formula, symmetry, functional, remark, result
PmPd7As2, Fm-3m, r2SCAN, -, cell volume 2000 Å³; number of atoms in the cell 120; volume per atom 16.67 Å³
Tl2TaCl6, P-3m1, PBEsol, -, unit-cell volume (Z = 1) 235.6 Å³; volume per atom 26.18 Å³
CoCu2SiSe4, I-42m, PBEsol, not the ground state, cell volume V (Z = 2) 319.9 Å³; volume per atom 19.99 Å³
HgCl2, Pnma, rVV10, -, volume of the conventional unit cell (Z = 4) 324.5 Å³
KNbN2, Fd-3m, PBE, -, unit cell volume 702.4 Å³; number of atoms in the cell 32; volume per atom 21.95 Å³
LaAu2ZnGe2, P-3m1, SevenNet-0 (machine-learned potential), doubtful: it relaxed to a cell whose proportions differ from the given one's by over 8%, conventional cell volume 122.0 Å³; number of formula units Z 1
NbTaCo6, P-6m2, PBEsol, -, cell volume 92.37 Å³; number of atoms in the cell 8; volume per atom 11.55 Å³
Sr2TiNbO6, P4/mmm, r2SCAN, -, unit cell volume 126.1 Å³; number of atoms in the cell 10
beta-Cu5O2(SeO3)2Cl2, -, r2SCAN+U, -, conventional cell volume 465.1 Å³; number of atoms in the cell 34
Zn2SnPbAs2Sb2, P1, r2SCAN, -, volume of the unit cell 465.2 Å³; number of formula units Z 2
Si3(NH3)NH4Br7, P1, r2SCAN+D4, -, unit-cell volume (19 atoms) 431.1 Å³
AuNbN2, R-3m, LDA, -, volume of the conventional unit cell (hexagonal axes) 154.0 Å³; number of formula units Z 3
RbAlS2, Ama2, PBEsol, -, unit cell volume (16 atoms) 493.4 Å³
MgVO2, R-3m, r2SCAN+U, -, cell volume V (hexagonal axes) 115.9 Å³; number of atoms in the cell 12
Ag2CdGeS3Se, Cm, HSE06, -, unit cell volume (16 atoms) 384.7 Å³; volume per atom 24.04 Å³
zinc-blende InSb, F-43m, PBE, -, unit cell volume (Z = 4) 292.2 Å³